First-principles data

At the r2SCAN+rVV10 level, Y4AgTe2Se [P2/m] shows an electrons per atom (filled shells, Ag 4d) of 9.7, a band centre from the Fermi level (filled shells, Ag 4d) of -5.53 eV, an electrons per atom (filled shells, Y 4d) of 2.2, a band centre from the Fermi level (filled shells, Y 4d) of -2.72 eV, an electrons per atom (filled shells, Te 5s) of 1.6 and a band centre from the Fermi level (filled shells, Te 5s) of -12.54 eV.
At the DFT-r2SCAN level, tetragonal Sc5IrCu4 [P4/mmm, no. 123] shows a nearest neighbours (Sc–Cu) of 2.78 Å and a nearest neighbours (Sc–Ir) of 2.79 Å.
At the DFT-r2SCAN level, orthorhombic Y3FeC3 [Cmcm, no. 63] shows a plasma frequency of 2.02 eV, a rms Fermi velocity of 2.82 ×10⁵ m/s, a resistivity times mean free path of 35.6 ×10⁻¹⁶ Ω m², a lowest plasma frequency of 1.77 eV, a highest plasma frequency of 2.42 eV and a resistivity times mean free path along best axis of 25.8 ×10⁻¹⁶ Ω m².
At the HISS level, CuAuAgIn [I-4m2] (on the lattice of PdAuAgIn) shows a theoretical band gap of 0.0 eV.
According to DFT-r2SCAN, rhombohedral YMgPt4Ga2 [R-3m, no. 166] has an interband ε2 (0.5 eV) of 74, an interband ε2 (0.75 eV) of 58, an interband ε2 (1 eV) of 44, an interband ε2 (1.25 eV) of 38, an interband ε2 (1.5 eV) of 25 and an interband ε2 (2 eV) of 17.
At the DFT-HSE06 level, a (11-20) slab of trigonal In2Al2AsSb3 [P3m1, no. 156] (6.6 Å film) shows a theoretical band gap of 1.2 eV.
According to MACE-MPA-0 (machine-learned potential), cubic MgTaCo2 [Fm-3m, no. 225] has a bulk modulus of 174 GPa.
At the r2SCAN+rVV10 level, orthorhombic Hg3SeS2 [Fdd2, no. 43] shows a density of 7.73 g/cm³, an energy above competing phases of 39 meV/atom and a cohesive energy of 2.05 eV/atom.
According to HSEsol+SOC, orthorhombic SrCd6ZnAg3 [Amm2, no. 38] (at 4 GPa) has a theoretical band gap of 0.0 eV.
At the PET-MAD-S 1.6 (machine-learned potential) level, substitutional tantalum on the titanium site (Ta_{Ti}) in anti-rutile dititanium nitride (1 in 16) shows a substitution energy of 0.6 eV.
At the r2SCAN+rVV10 level, monoclinic NaSnICl2 [P21/m, no. 11] shows an energy above hull of 45 meV/atom, a cohesive energy of 3.08 eV/atom, a density of 3.62 g/cm³ and a formation energy with spin-orbit coupling of -1.339 eV/atom.
At the DFT-PBEsol level, TaTiB4 [Pmma] (2 + 2 superlattice) shows a resistivity at 300 K of 5 μΩ cm.
At the DFT-r2SCAN level, monoclinic Y2GaSi2 [C2/m, no. 12] shows a field gradient Vzz (Ga) of -3.39 ×10²¹ V/m², a field gradient's asymmetry (Ga) of 0.52, a quadrupole coupling size (Ga) of 14.0 MHz and a highest NQR line (Ga) of 7.31 MHz.
At the N12 level, substitutional zirconium on the magnesium site (Zr_{Mg}) (4-fold site) in orthorhombic magnesium orthosilicate [Cmc21, no. 36] (1 in 12) (remark: doubtful: it includes the strain energy of another functional's geometry) shows a substitution energy of 3.9 eV.
According to DFT-r2SCAN, trigonal CdHgZn2Se4 [P3m1, no. 156] (+6.75% shear strain between [11-20] and [1-100]) has a lowest optical phonon at the zone centre (negative if imaginary) of 19.89 cm⁻¹.
At the r2SCAN+rVV10 level, the 2D heterostructure germanium diiodide/WTeSe shows a binding energy of 13.4 meV/Å², a spacing of 3.62 Å and an interface dipole of -0.0658 eV.